Computed values

r²SCAN gives TlHgAs3S6 (P21/c) an average volume of thallium atoms by Bader partitioning of 32.4 Å^3, an average volume of mercury atoms by Bader partitioning of 23.3 Å^3, an average volume of arsenic atoms by Bader partitioning of 21.2 Å^3 and an average volume of sulfur atoms by Bader partitioning of 27.8 Å^3.
r²SCAN gives BaSrTa2O7 (Immm) an average volume of barium atoms by Bader partitioning of 25.1 Å^3, an average volume of strontium atoms by Bader partitioning of 15.3 Å^3, an average volume of tantalum atoms by Bader partitioning of 9.1 Å^3 and an average volume of oxygen atoms by Bader partitioning of 14.3 Å^3.